Computed values

Crystal	Symmetry	Theory	Calculated optical bandgap mismatch relative to a target of 2.1 eV [eV]
LaNb3O6	R32, No. 155	derived from G0W0 with the Wannier-Mott model (from r2SCAN)	0.42